First-principles data

Crystal & Space group & Case & Method & Remark & Result \\
\hline
monoclinic Sr3Al2As4 & C2/c, no. 15 & Li substituting for Sr (Li_{Sr}), lattice site 4e (0, 0.1, 0.25), growth environment where the defect forms most readily & r²SCAN+rVV10 with HSE06 band edges & further charges may be stable & formation energy (EF = Eg/2) 0.22 eV \\
MnAl6Si2 & P-62m & - & DFT (r2SCAN) & - & minimum Mn–Al interatomic distance 2.47 Å; minimum Al–Si interatomic distance 2.54 Å \\
tetragonal CaPd8 & I4/mmm, no. 139 & - & DFT (r2SCAN) & - & Ca 3d projected DOS at the Fermi level (states/eV per Ca atom) 0.071; Pd 4d projected DOS at the Fermi level (states/eV per Pd atom) 1.31 \\
monoclinic C11H16N2O4S & P21, no. 4 & - & r²SCAN+rVV10 & - & conduction-band effective mass 22.00 m_0 \\
R-3c Al2O3(01-12) on Fm-3m RbBr(110) & - & - & r²SCAN+rVV10 & - & work of separation 0.46 J/m²; closest atomic contact across the interface 2.61 Å; dipole potential step across the interface 1.10 eV \\
cubic hafnium vanadate & Pa-3, no. 205 & Nb substituting for Hf (Nb_{Hf}) & r²SCAN with HSE06 band edges & further charges may be stable & 0–0 transition energy for hole capture starting from charge state 0 3.33 eV; structural relaxation energy after a defect of charge 0 captures a hole 0.77 eV; average vibrational quantum for hole capture by a center of charge 0 100 meV; lower-bound estimate of the Huang–Rhys parameter S for hole trapping in charge state 0 7.7; classical hole capture barrier from the configuration coordinate diagram (initial charge 0) 2.12 eV; emission maximum assuming radiative hole capture by a center of charge 0 2.56 eV \\
monoclinic Ca4IrAu & C2/c, no. 15 & - & DFT (r2SCAN) & metallic, and in good metals electrons carry most of the heat & ratio of bulk modulus to shear modulus 3.00; compressional wave velocity 3.15 km/s; transverse elastic wave velocity vt 1.51 km/s; mean sound speed 1.70 km/s; Debye temperature 167 K; lower limit of lattice thermal conductivity 0.37 W/mK \\
Hf3Sb on an a-SiO2 substrate & - & - & r²SCAN with HSE06 band edges & a learned potential made the glass; doubtful & p-SBH 5.213 eV \\
Ca5Ga2N4 & Cmce & (001) surface, ending in Ga over Ca & DFT (r2SCAN) & - & vacuum work function 3.73 eV \\
rhombohedral SrMn(SO4)2 & R-3, no. 148 & - & r²SCAN with spin–orbit coupling & - & magnetocrystalline anisotropy energy per unit volume -0.056 MJ/m³; magnetocrystalline anisotropy (MCA) -0.051 meV per magnetic atom; spin part of the magnetisation 0.40 T \\
triclinic Ti2ON2 & P1, no. 1 & - & r²SCAN with spin–orbit coupling & - & magnitude of the valence-band spin splitting 0.00 meV; conduction band spin-splitting energy 0.00 meV \\
tetragonal Ag2MgGeO4 & I-4, no. 82 & F substituting for O (F_{O}) & r²SCAN with HSE06 band edges & - & (+1/0) donor level below the conduction band 0.05 eV \\
cubic Ti3AuH3 & Pm-3n, no. 223 & - & DFT (r2SCAN) & metallic, and in good metals electrons carry most of the heat & ratio of bulk modulus to shear modulus 1.83; compressional wave velocity 5.78 km/s; transverse elastic wave velocity vt 3.25 km/s; mean sound speed 3.61 km/s; Debye temperature 492 K; lower limit of lattice thermal conductivity 1.4 W/mK \\
tetragonal BaLa2S4 & I-42d, no. 122 & T/K = 600 & r²SCAN+rVV10 & - & third- to second-order force ratio F3/F2 in percent at classical thermal displacements 21; % of heat-carrying phonon scattering from 4ph processes 8; wave-like tunneling share of κL in percent 23 \\
orthorhombic NaAg3O2 & Ibam, no. 72 & wavelength: 355, thickness: 2000, diameter: 50, bias: 3, gap: HSE06, bands: semilocal, hole mobility: 1 & a device simulation on DFT inputs & with an input set by hand & hole mobility in the photodiode 1.0 cm²/(V s) \\
orthorhombic C4H12Si & Pnma, no. 62 & - & r²SCAN+rVV10 & - & stiffness matrix element C44 4.5 GPa; stiffness matrix element C55 3.4 GPa; stiffness matrix element C66 4.4 GPa \\
tetragonal LaCu2Al9 & I41/amd, no. 141 & - & DFT (r2SCAN) & - & unscreened free-carrier plasma energy ħω_p 4.26 eV; lowest unscreened intraband plasma energy over electric-field directions 3.62 eV; lowest plasmon energy 14.76 eV; localised surface plasmon Q factor (−ε1/ε2) for 633 nm light 1.0; total solar absorptance of an opaque surface 22 %; visible transmittance T_vis at a film thickness of 10 nm 16 % \\
tetragonal Hg4BeSe5 & I-4, no. 82 & neutral Hg-site vacancy (V_{Hg}) & r²SCAN+rVV10 & - & M_tot(with vacancy) − M_tot(pristine) 0.00 Bohr magnetons \\
IrPt7 & Fm-3m & - & DFT (r2SCAN) & - & average atomic basin volume of iridium from Bader analysis 15.2 Å³; average atomic basin volume of platinum from Bader analysis 15.1 Å³ \\
monoclinic NaSn2IBr4 & C2/m, no. 12 & - & r²SCAN+rVV10 shifted to the HSE06 gap & - & optical absorption edge at 1 μm⁻¹ (direct transitions only) 3.08 eV; theoretical onset energy in excess of the band gap Eg 0.16 eV; optical absorption edge at 10 μm⁻¹ (direct transitions only) 3.33 eV; α at 589 nm (direct transitions only) 0.00 per μm; ideal solar cell efficiency for a 0.5 μm thick absorber with direct absorption only 4.1 % \\
tetragonal Sn2SbTe & I41/amd, no. 141 & - & r²SCAN+rVV10 & - & worst-axis ρ0λ 22.7 ×10⁻¹⁶ Ω m² \\
orthorhombic Y2Al3 & Cmce, no. 64 & - & DFT (r2SCAN) & - & plasma frequency ωp 3.64 eV; root-mean-square Fermi velocity 4.08 ×10⁵ m/s; product of resistivity and mean free path 16.4 ×10⁻¹⁶ Ω m²; ωp,min 2.26 eV; largest intraband plasma frequency 4.95 eV; ρλ product along the best axis 9.74 ×10⁻¹⁶ Ω m² \\
tetragonal Al2Sn(BO3)2F2 & I41/amd, no. 141 & Si substituting for B (Si_{B}) & r²SCAN with HSE06 band edges & - & (+1/0) donor level above the valence band 2.34 eV; (+1/0) donor level below the conduction band 2.99 eV; (0/−1) acceptor level above the valence band 3.16 eV; (0/−1) acceptor level below the conduction band 2.17 eV \\
monoclinic Ag2Au8Sn & C2/m, no. 12 & - & DFT (r2SCAN) & - & bulk modulus K 129 GPa \\
orthorhombic MoNi5Pt6 & Immm, no. 71 & - & DFT (r2SCAN) & - & average atomic basin volume of molybdenum from Bader analysis 11.8 Å³; average atomic basin volume of nickel from Bader analysis 10.1 Å³; average atomic basin volume of platinum from Bader analysis 16.5 Å³ \\
tetragonal Ba2RhPt3Sb4 & P-4m2, no. 115 & - & DFT (r2SCAN) & - & worst-axis ρ0λ 70.7 ×10⁻¹⁶ Ω m² \\
triclinic Li12Mo5O17 & P-1, no. 2 & - & r²SCAN+U shifted to the HSE06 gap & - & theoretical onset energy in excess of the band gap Eg 0.23 eV; optical absorption edge at 10 μm⁻¹ (direct transitions only) 3.92 eV; α at 589 nm (direct transitions only) 5.1 per μm; ideal solar cell efficiency for a 0.5 μm thick absorber with direct absorption only 23.8 % \\
cubic CaRhZn4 & F-43m, no. 216 & - & DFT (r2SCAN) & - & unscreened free-carrier plasma energy ħω_p 4.19 eV; lowest plasmon energy 12.82 eV; total solar absorptance of an opaque surface 47 %; visible transmittance T_vis at a film thickness of 10 nm 17 %; interband ε2 averaged over 800–2500 nm 13 \\
monoclinic Rb2Pd2NpTe4 & C2/m, no. 12 & - & r²SCAN+rVV10 & - & average atomic basin volume of rubidium from Bader analysis 28.7 Å³; average atomic basin volume of palladium from Bader analysis 21.5 Å³; average atomic basin volume of neptunium from Bader analysis 22.0 Å³; average atomic basin volume of tellurium from Bader analysis 40.0 Å³ \\
trigonal BaPdRhO6 & P312, no. 149 & - & hybrid DFT (HSE06) & - & theoretical band gap 1.01 eV \\
rhombohedral Y8GeAs3Te4 & R-3m, no. 166 & - & r²SCAN+rVV10 & - & atomic volume 26.8 Å³/atom \\
monoclinic Sr2CaLaTe4 & P2/m, no. 10 & - & r²SCAN+rVV10 & - & Sr 4d projected DOS at the Fermi level (states/eV per Sr atom) 0.33; Ca 3d projected DOS at the Fermi level (states/eV per Ca atom) 0.23; La 5d projected DOS at the Fermi level (states/eV per La atom) 1.10; La 4f projected DOS at the Fermi level (states/eV per La atom) 0.14; Te 5s projected DOS at the Fermi level (states/eV per Te atom) 0.002; Te 5p projected DOS at the Fermi level (states/eV per Te atom) 0.037 \\